Calculated properties

With MACE-MPA-0 (machine-learned potential), we obtain for BaGeO3 (space group P63/mmc) a unit-cell volume of 145.1 Å³ and a number of atoms in the cell of 10.
Calculations on rhombohedral Dy2V12Co5 (space group R-3m, no. 166) with DFT (PBE) yield a conventional cell volume (hexagonal axes) of 831.6 Å³ and a number of atoms in the cell of 57.
Calculations on cubic barium tin oxide with WC yield a cell volume (Z = 1) of 71.65 Å³.
With DFT-LDA, we obtain for tetragonal CrMnAl2 (space group P4/mmm, no. 123) a unit cell volume (4 atoms) of 49.87 Å³.
With r2SCAN meta-GGA, we obtain for hexagonal Mg3IrPt2In3 (space group P-62m, no. 189) a cell volume (Z = 1) of 166.2 Å³.
With DFT (PBEsol), we obtain for tetragonal CaSnSb2 (space group I-42d, no. 122) a cell volume V of 563.5 Å³ and a number of atoms in the cell of 16.
Calculations on monoclinic Cu2SiTe3 (space group Cm, no. 8) with PET-OMat-S (machine-learned potential) yield a volume of the conventional unit cell of 319.2 Å³, a number of atoms in the cell of 12 and a volume per atom of 26.60 Å³.
With r²SCAN+rVV10, we obtain for tetragonal lead tetrafluorostannate a cell volume V of 187.4 Å³, a number of formula units Z of 2 and a volume per atom of 15.62 Å³.
Calculations on tetragonal HfZr3O8 (space group I-42m, no. 121) with r2SCAN meta-GGA yield a cell volume of 270.0 Å³ and a number of atoms in the cell of 24.
Calculations on orthorhombic PdPt2Pb7 (space group Fmm2, no. 42) with DFT (PBEsol) yield a cell volume (Z = 8) of 1975 Å³.
Calculations on tetragonal MgCoAl5 (space group P4/mmm, no. 123) with r2SCAN meta-GGA yield a cell volume V (Z = 1) of 111.4 Å³ and a volume per atom of 15.91 Å³.
Calculations on cubic Ag4PbBi (space group F-43m, no. 216) with r2SCAN meta-GGA yield a cell volume V of 520.8 Å³ and a number of formula units Z of 4.
Calculations on cubic Ni6InGaN (space group F-43m, no. 216) with vdW-DF3-opt1 yield a cell volume V (36 atoms) of 404.5 Å³ and a volume per atom of 11.24 Å³.
With HISS+SOC, we obtain for orthorhombic MgLaAgSiGe (space group C222_1, no. 20) a unit cell volume (Z = 4) of 417.1 Å³.
Calculations on rhombohedral Ga3Al2N3As2 (space group R3m, no. 160) with PET-OMAD-S (machine-learned potential) yield a cell volume V (hexagonal axes) of 451.7 Å³ and a number of formula units Z of 3.
With r2SCAN meta-GGA, we obtain for tetragonal Nb2CN (space group P4/mmm, no. 123) a cell volume (Z = 1) of 43.93 Å³.
Calculations on SrMnAsF (space group P4/nmm) with r2SCAN meta-GGA yield a unit cell volume (Z = 2) of 155.2 Å³.
Calculations on monoclinic MnAsTe4 (space group P2/m, no. 10) with r²SCAN+rVV10 yield a cell volume V (6 atoms) of 166.1 Å³.
Calculations on orthorhombic Hg2SiO4 (space group Pbcn, no. 60) with r²SCAN+D4 yield a volume of the unit cell (28 atoms) of 411.9 Å³.
With r2SCAN meta-GGA, we obtain for tetragonal Rb2KMgF6 (space group I4/m, no. 87) a unit cell volume of 351.0 Å³, a number of atoms in the cell of 20 and a volume per atom of 17.55 Å³.
Calculations on orthorhombic Hf2TiO6 (space group Pbcn, no. 60) with r2SCAN meta-GGA yield a volume of the unit cell of 410.4 Å³, a number of atoms in the cell of 36 and a volume per atom of 11.40 Å³.
Calculations on orthorhombic SnSe (tin monoselenide) (space group Cmc2_1, no. 36) with HSE06 hybrid DFT yield a unit cell volume (8 atoms) of 222.7 Å³ and a volume per atom of 27.84 Å³.
With HSE06 hybrid DFT, we obtain for tetragonal Y3Ir2Cu (space group P4/mmm, no. 123) a unit-cell volume of 122.0 Å³ and a number of atoms in the cell of 6.
Calculations on orthorhombic MnFeO2(OH) (space group Cmc2_1, no. 36) with r²SCAN+U+rVV10 yield a conventional cell volume of 688.3 Å³ and a number of formula units Z of 12.
With r2SCAN meta-GGA, we obtain for TaO2 (space group Fm-3m) a conventional cell volume of 123.6 Å³ and a number of formula units Z of 4.
With r²SCAN+rVV10, we obtain for Sc2SeP (space group P63/mmc) a volume of the conventional unit cell of 156.5 Å³ and a number of formula units Z of 2.
Calculations on monoclinic MnIn2Cl2F2 (space group C2/m, no. 12) with r²SCAN+U+rVV10 yield a unit cell volume of 300.3 Å³, a number of atoms in the cell of 14 and a volume per atom of 21.45 Å³.
With r2SCAN meta-GGA, we obtain for tetragonal LaGaGe (space group I4_1md, no. 109) a volume of the conventional unit cell of 280.8 Å³, a number of atoms in the cell of 12 and a volume per atom of 23.40 Å³.
Calculations on tetragonal Na2Ti2As2O (space group I4/mmm, no. 139) with vdW-DF2 yield a unit cell volume of 267.0 Å³ and a number of formula units Z of 2.
Calculations on SnAsSe2 (space group P21/m) with DFT (PBEsol) yield a unit-cell volume (Z = 2) of 195.4 Å³ and a volume per atom of 24.42 Å³.
Calculations on monoclinic InSc3O6 (space group Cm, no. 8) with DFT (PBE) yield a unit-cell volume of 252.3 Å³ and a number of formula units Z of 2.
Calculations on hexagonal Zr2CAs (space group P6_3/mmc, no. 194) with r²SCAN+rVV10 yield a unit cell volume of 131.1 Å³ and a number of formula units Z of 2.